Calculated properties

When monoclinic BrInSe (P21/c) is calculated with r2SCAN+rVV10, the average Bader volume of In is 17.0 Å^3, the average Bader volume of Se is 33.2 Å^3 and the average Bader volume of Br is 35.0 Å^3. We ran DFT (r2SCAN) on AgCd2AlS4 (I-42m) and found that its average Bader volume of Ag is 22.8 Å^3, its average Bader volume of Cd is 20.1 Å^3, its average Bader volume of Al is 5.3 Å^3 and its average Bader volume of S is 29.5 Å^3. We ran DFT (r2SCAN) on tetragonal CrNi2Pd (P4/mmm) and found that its average Bader volume of Cr is 10.6 Å^3, its average Bader volume of Ni is 12.0 Å^3 and its average Bader volume of Pd is 14.6 Å^3. When La2CF (R3m) is calculated with DFT (r2SCAN), the average Bader volume of La is 23.3 Å^3, the average Bader volume of C is 17.4 Å^3 and the average Bader volume of F is 15.6 Å^3. We ran DFT (r2SCAN) on tetragonal B2Co5MgSc2 (P4/mbm) and found that its average Bader volume of Sc is 9.8 Å^3, its average Bader volume of Mg is 5.2 Å^3, its average Bader volume of Co is 14.8 Å^3 and its average Bader volume of B is 8.4 Å^3. When monoclinic SSeSi (C2/m) is calculated with r2SCAN+rVV10, the average Bader volume of Si is 7.0 Å^3, the average Bader volume of Se is 37.5 Å^3 and the average Bader volume of S is 34.4 Å^3. When tetragonal Ge2PdRhY (P4/nmm) is calculated with DFT (r2SCAN), the average Bader volume of Y is 15.7 Å^3, the average Bader volume of Rh is 19.0 Å^3, the average Bader volume of Pd is 21.0 Å^3 and the average Bader volume of Ge is 16.9 Å^3. When orthorhombic Ca2N2Sn3Sr5 (Cmmm) is calculated with DFT (r2SCAN), the average Bader volume of Sr is 20.7 Å^3, the average Bader volume of Ca is 15.9 Å^3, the average Bader volume of Sn is 51.8 Å^3 and the average Bader volume of N is 20.9 Å^3. We ran r2SCAN+rVV10 on orthorhombic Se4Sr3Y (Cmmm) and found that its average Bader volume of Sr is 19.1 Å^3, its average Bader volume of Y is 16.8 Å^3 and its average Bader volume of Se is 37.8 Å^3. We ran DFT (r2SCAN) on monoclinic Au3GeLa (Cm) and found that its average Bader volume of La is 22.3 Å^3, its average Bader volume of Au is 23.3 Å^3 and its average Bader volume of Ge is 16.4 Å^3. We ran DFT (r2SCAN) on MgNiIr (Imma) and found that its average Bader volume of Mg is 5.6 Å^3, its average Bader volume of Ni is 14.0 Å^3 and its average Bader volume of Ir is 23.8 Å^3. When cubic InIrRuTi (F-43m) is calculated with DFT (r2SCAN), the average Bader volume of Ti is 9.2 Å^3, the average Bader volume of Ru is 17.9 Å^3, the average Bader volume of Ir is 21.0 Å^3 and the average Bader volume of In is 13.9 Å^3.